Crystal & Space group & Case & Method & Theoretical minimum direct G0W0 band gap without excitonic effects [eV] \\
\hline
RbBa2SiO4F & I4/mcm & gap: G0W0 & G0W0@r²SCAN & 7.43 \\